DFT results

Formula; Space group; Theory; Remark; Intrinsic Seebeck coefficient at 600 K with DOS scattering [μV/K]; Intrinsic Seebeck coefficient at 900 K with DOS scattering [μV/K]
ScSbSe₃; R3m; r2SCAN+SOC; The undoped crystal's own electrons and holes change the coefficient by 10 μV/K or more up to 10¹⁸ per cm³ at 900 K, and the second set's often at heavier doping and lower temperature too. Those values hang on the gap, and on giving electrons and holes the same relaxation time. r2SCAN usually makes a gap too narrow. HSE06 gives these bands a gap of 0.98 eV; 198; 209